DFT (r2SCAN) run on orthorhombic Y₁₂Cu₅In (space group Immm, no. 71) finished: bare intraband plasma frequency ħω_p = 1.55 eV, smallest eigenvalue of the unscreened plasma frequency tensor = 1.28 eV, energy of the lowest plasmon mode = 12.35 eV, −Re(ε)/Im(ε) at a wavelength of 633 nm = 0.40, solar absorptivity of the opaque material = 42 %, light transmittance τv of a 10 nm layer = 32 %
DFT (r2SCAN) run on Mg4Ag3Bi (space group R-3m) finished: bare intraband plasma frequency ħω_p = 6.00 eV, energy of the lowest plasmon mode = 10.48 eV, −Re(ε)/Im(ε) at a wavelength of 633 nm = 0.55, solar absorptivity of the opaque material = 29 %, light transmittance τv of a 10 nm layer = 20 %, spectral width of the hyperbolic regime = 0.00 eV
DFT (r2SCAN) run on orthorhombic CeEu₂Si₄ (space group Immm, no. 71) finished: bare intraband plasma frequency ħω_p = 2.22 eV, smallest eigenvalue of the unscreened plasma frequency tensor = 1.59 eV, energy of the lowest plasmon mode = 13.99 eV, solar absorptivity of the opaque material = 52 %, light transmittance τv of a 10 nm layer = 34 %, spectral width of the hyperbolic regime = 0.00 eV
DFT (r2SCAN) run on tetragonal Y₂RuCu (space group P4/mmm, no. 123) finished: bare intraband plasma frequency ħω_p = 5.04 eV, smallest eigenvalue of the unscreened plasma frequency tensor = 4.68 eV, energy of the lowest plasmon mode = 11.82 eV, −Re(ε)/Im(ε) at a wavelength of 633 nm = 0.12, solar absorptivity of the opaque material = 42 %, light transmittance τv of a 10 nm layer = 26 %
DFT (r2SCAN) run on ZrRh6Ga5 (space group Cmmm) finished: bare intraband plasma frequency ħω_p = 3.77 eV, smallest eigenvalue of the unscreened plasma frequency tensor = 2.78 eV, energy of the lowest plasmon mode = 18.59 eV, solar absorptivity of the opaque material = 48 %, light transmittance τv of a 10 nm layer = 25 %, spectral width of the hyperbolic regime = 0.00 eV
DFT (r2SCAN) run on orthorhombic Hf₃P₂ (space group Pnma, no. 62) finished: bare intraband plasma frequency ħω_p = 2.47 eV, smallest eigenvalue of the unscreened plasma frequency tensor = 2.19 eV, energy of the lowest plasmon mode = 20.11 eV, solar absorptivity of the opaque material = 47 %, light transmittance τv of a 10 nm layer = 26 %, spectral width of the hyperbolic regime = 0.00 eV
DFT (r2SCAN) run on monoclinic NbNiAu (space group C2/m, no. 12) finished: bare intraband plasma frequency ħω_p = 4.70 eV, smallest eigenvalue of the unscreened plasma frequency tensor = 3.30 eV, energy of the lowest plasmon mode = 12.38 eV, solar absorptivity of the opaque material = 41 %, light transmittance τv of a 10 nm layer = 17 %, spectral width of the hyperbolic regime = 0.00 eV
DFT (r2SCAN) run on YSc2Cu4Ge2Si2 (space group Immm) finished: bare intraband plasma frequency ħω_p = 3.11 eV, smallest eigenvalue of the unscreened plasma frequency tensor = 2.41 eV, energy of the lowest plasmon mode = 16.34 eV, solar absorptivity of the opaque material = 51 %, light transmittance τv of a 10 nm layer = 21 %, spectral width of the hyperbolic regime = 0.00 eV
DFT (r2SCAN) run on tetragonal TaAuAl (space group P4/nmm, no. 129) finished: bare intraband plasma frequency ħω_p = 4.69 eV, smallest eigenvalue of the unscreened plasma frequency tensor = 2.97 eV, energy of the lowest plasmon mode = 17.30 eV, solar absorptivity of the opaque material = 43 %, light transmittance τv of a 10 nm layer = 19 %, spectral width of the hyperbolic regime = 0.00 eV
DFT (r2SCAN) run on Y3IrPt2Sn3 (space group P-62m) finished: bare intraband plasma frequency ħω_p = 3.59 eV, smallest eigenvalue of the unscreened plasma frequency tensor = 3.06 eV, energy of the lowest plasmon mode = 14.93 eV, solar absorptivity of the opaque material = 53 %, light transmittance τv of a 10 nm layer = 25 %, spectral width of the hyperbolic regime = 0.00 eV
r2SCAN+rVV10 run on tetragonal BaSrZn₂Bi₄ (space group I4mm, no. 107) finished: bare intraband plasma frequency ħω_p = 3.80 eV, smallest eigenvalue of the unscreened plasma frequency tensor = 0.63 eV, energy of the lowest plasmon mode = 11.48 eV, solar absorptivity of the opaque material = 49 %, light transmittance τv of a 10 nm layer = 32 %, spectral width of the hyperbolic regime = 1.08 eV
DFT (r2SCAN) run on monoclinic Sc₆InAs₂Se₃ (space group C2/m, no. 12) finished: bare intraband plasma frequency ħω_p = 3.08 eV, smallest eigenvalue of the unscreened plasma frequency tensor = 2.85 eV, energy of the lowest plasmon mode = 17.51 eV, solar absorptivity of the opaque material = 56 %, light transmittance τv of a 10 nm layer = 44 %, spectral width of the hyperbolic regime = 0.00 eV
DFT (r2SCAN) run on monoclinic La₂CuZn₂ (space group C2/m, no. 12) finished: bare intraband plasma frequency ħω_p = 2.84 eV, smallest eigenvalue of the unscreened plasma frequency tensor = 2.54 eV, energy of the lowest plasmon mode = 12.13 eV, −Re(ε)/Im(ε) at a wavelength of 633 nm = 0.42, solar absorptivity of the opaque material = 35 %, light transmittance τv of a 10 nm layer = 24 %
DFT (r2SCAN) run on rhombohedral Ni₃Se₂ finished: bare intraband plasma frequency ħω_p = 3.30 eV, energy of the lowest plasmon mode = 3.53 eV, photon-energy span of the clear window above the plasmon = 0.00 eV, −Re(ε)/Im(ε) at a wavelength of 633 nm = 0.52, solar absorptivity of the opaque material = 38 %, light transmittance τv of a 10 nm layer = 32 %
DFT (r2SCAN) run on orthorhombic Ca₃Ir₂As₃ (space group Cmcm, no. 63) finished: bare intraband plasma frequency ħω_p = 3.26 eV, smallest eigenvalue of the unscreened plasma frequency tensor = 1.93 eV, energy of the lowest plasmon mode = 15.98 eV, solar absorptivity of the opaque material = 52 %, light transmittance τv of a 10 nm layer = 39 %, spectral width of the hyperbolic regime = 0.00 eV
DFT (r2SCAN) run on tetragonal Cu₅Si (space group P4/mmm, no. 123) finished: bare intraband plasma frequency ħω_p = 7.26 eV, smallest eigenvalue of the unscreened plasma frequency tensor = 6.37 eV, energy of the lowest plasmon mode = 13.56 eV, −Re(ε)/Im(ε) at a wavelength of 633 nm = 0.76, solar absorptivity of the opaque material = 25 %, light transmittance τv of a 10 nm layer = 24 %
DFT (r2SCAN) run on cubic Re₃As₇ (space group Im3̄m, no. 229) finished: bare intraband plasma frequency ħω_p = 1.75 eV, energy of the lowest plasmon mode = 22.03 eV, solar absorptivity of the opaque material = 53 %, light transmittance τv of a 10 nm layer = 17 %, ⟨ε2^inter⟩ (800–2500 nm) = 7.9
r2SCAN+rVV10 run on monoclinic Sr₂Pd₂Sb (space group C2/c, no. 15) finished: bare intraband plasma frequency ħω_p = 1.99 eV, smallest eigenvalue of the unscreened plasma frequency tensor = 1.55 eV, energy of the lowest plasmon mode = 11.39 eV, solar absorptivity of the opaque material = 53 %, light transmittance τv of a 10 nm layer = 37 %, spectral width of the hyperbolic regime = 0.00 eV
DFT (r2SCAN) run on trigonal Ti₂Ru₃Ga (space group P3̄m1, no. 164) finished: bare intraband plasma frequency ħω_p = 3.39 eV, smallest eigenvalue of the unscreened plasma frequency tensor = 2.89 eV, energy of the lowest plasmon mode = 15.15 eV, solar absorptivity of the opaque material = 46 %, light transmittance τv of a 10 nm layer = 12 %, spectral width of the hyperbolic regime = 0.00 eV
DFT (r2SCAN) run on trigonal Sc₃ZrCu₈ (space group P3m1, no. 156) finished: bare intraband plasma frequency ħω_p = 3.44 eV, smallest eigenvalue of the unscreened plasma frequency tensor = 2.98 eV, energy of the lowest plasmon mode = 13.13 eV, −Re(ε)/Im(ε) at a wavelength of 633 nm = 0.33, solar absorptivity of the opaque material = 36 %, light transmittance τv of a 10 nm layer = 28 %
DFT (r2SCAN) run on tetragonal Hf₂ZnGa (space group P4/mmm, no. 123) finished: bare intraband plasma frequency ħω_p = 4.19 eV, smallest eigenvalue of the unscreened plasma frequency tensor = 3.27 eV, energy of the lowest plasmon mode = 16.57 eV, solar absorptivity of the opaque material = 43 %, light transmittance τv of a 10 nm layer = 25 %, spectral width of the hyperbolic regime = 0.00 eV
DFT (r2SCAN) run on cubic VRhGa₂ (space group Fm3̄m, no. 225) finished: bare intraband plasma frequency ħω_p = 5.19 eV, energy of the lowest plasmon mode = 18.87 eV, solar absorptivity of the opaque material = 50 %, light transmittance τv of a 10 nm layer = 29 %, ⟨ε2^inter⟩ (800–2500 nm) = 11
DFT (r2SCAN) run on orthorhombic Y₄NiIr₃ (space group Pmmm, no. 47) finished: bare intraband plasma frequency ħω_p = 4.84 eV, smallest eigenvalue of the unscreened plasma frequency tensor = 4.23 eV, energy of the lowest plasmon mode = 10.98 eV, −Re(ε)/Im(ε) at a wavelength of 633 nm = 0.63, solar absorptivity of the opaque material = 38 %, light transmittance τv of a 10 nm layer = 45 %
r2SCAN+rVV10 run on rhombohedral La₈GeAs₃Se₄ (space group R3̄m, no. 166) finished: bare intraband plasma frequency ħω_p = 3.78 eV, energy of the lowest plasmon mode = 1.16 eV, photon-energy span of the clear window above the plasmon = 0.05 eV, solar absorptivity of the opaque material = 65 %, light transmittance τv of a 10 nm layer = 60 %, spectral width of the hyperbolic regime = 0.00 eV